Formula	Symmetry	Theory	Result
tetragonal Ba3Si4	P4_2/mnm, #136	r2SCAN	phonon contribution to the entropy (T = 50 K) 39.9 J/(mol K); phonon contribution to the entropy (T = 100 K) 102.2 J/(mol K); phonon contribution to the entropy (T = 200 K) 194.6 J/(mol K); phonon contribution to the entropy (T = 298 K) 257.6 J/(mol K); phonon contribution to the entropy (T = 600 K) 374.5 J/(mol K); phonon contribution to the entropy (T = 1000 K) 462.7 J/(mol K)
cubic Fr2AgCmCl6	Fm-3m, #225	r2SCAN+rVV10	phonon contribution to the entropy (T = 50 K) 1.42 k_B per atom; phonon contribution to the entropy (T = 100 K) 2.89 k_B per atom; phonon contribution to the entropy (T = 200 K) 4.71 k_B per atom; phonon contribution to the entropy (T = 298 K) 5.86 k_B per atom; phonon contribution to the entropy (T = 600 K) 7.93 k_B per atom; phonon contribution to the entropy (T = 1000 K) 9.44 k_B per atom
orthorhombic K2PdP2	Cmcm, #63	r2SCAN+rVV10	phonon contribution to the entropy (T = 50 K) 26.0 J/(mol K); phonon contribution to the entropy (T = 100 K) 70.5 J/(mol K); phonon contribution to the entropy (T = 200 K) 137.5 J/(mol K); phonon contribution to the entropy (T = 298 K) 182.0 J/(mol K); phonon contribution to the entropy (T = 600 K) 266.0 J/(mol K); phonon contribution to the entropy (T = 1000 K) 329.0 J/(mol K)
orthorhombic MgSeO3	Pnma, #62	r2SCAN	phonon contribution to the entropy (T = 50 K) 3.5 J/(mol K); phonon contribution to the entropy (T = 100 K) 17.5 J/(mol K); phonon contribution to the entropy (T = 200 K) 55.0 J/(mol K); phonon contribution to the entropy (T = 298 K) 88.5 J/(mol K); phonon contribution to the entropy (T = 600 K) 162.5 J/(mol K); phonon contribution to the entropy (T = 1000 K) 223.0 J/(mol K)